Calculated properties

## RbNaMnF$_{5}$ in Pmmm
DFT-PBEsol results
conventional cell volume: 132.9 Å³
number of formula units Z: 1

## B20 cobalt monogermanide in P2$_{1}$3
PET-OMat-S+D3(BJ) (machine-learned potential) results
conventional cell volume (Z = 4): 96.17 Å³

## gallium(III) nitride in P6$_{3}$/mmc
DFT-PBE results
conventional cell volume: 46.77 Å³
number of formula units Z: 2

## Hf$_{3}$MoN$_{4}$ in Cmmm
DFT-PBE results
conventional cell volume: 179.3 Å³
number of atoms in the cell: 16
volume per atom: 11.21 Å³

## Ba$_{3}$CrS$_{5}$ in I4/mcm
DFT-PBE results
conventional cell volume: 986.8 Å³
number of formula units Z: 4
volume per atom: 27.41 Å³

## Sr4RhAg in C2/c
DFT-r2SCAN results
conventional cell volume: 850.3 Å³
number of formula units Z: 4

## SnGe in Pmna
DFT (LDA) results
conventional cell volume: 225.5 Å³
number of formula units Z: 4

## HfNF in R$\bar{3}$m
r²SCAN+rVV10+SOC results
conventional cell volume (hexagonal axes, Z = 6): 205.0 Å³

## Cu$_{2}$InGaTe$_{4}$ in I$\bar{4}$
DFT-r2SCAN results
conventional cell volume: 460.5 Å³
number of formula units Z: 2
volume per atom: 28.78 Å³

## Hf$_{5}$Ti$_{3}$Mo$_{6}$ in Pm
DFT-PBEsol results
conventional cell volume: 241.2 Å³
number of formula units Z: 1

## Ta$_{3}$BC$_{2}$ in I4/mmm
DFT-r2SCAN results
conventional cell volume (Z = 2): 136.8 Å³

## Ba4Pt3Zn in Pmm2
DFT-r2SCAN results
conventional cell volume: 248.5 Å³
number of atoms in the cell: 8

## KLaTi$_{2}$O$_{6}$ in Imm2
MACE-MPA-0 (machine-learned potential) results
conventional cell volume (20 atoms): 243.3 Å³
volume per atom: 12.17 Å³

## ZnCdTe$_{2}$ in P$\bar{4}$m2
PBE+D2 results
conventional cell volume (4 atoms): 124.6 Å³

## Rb2K2OCl2 in I4/mmm
r²SCAN+rVV10 results
conventional cell volume: 421.0 Å³
number of atoms in the cell: 14

## alpha-LiAlH4 in P21/c
r²SCAN+rVV10 results
conventional cell volume: 263.0 Å³
number of atoms in the cell: 24
volume per atom: 10.96 Å³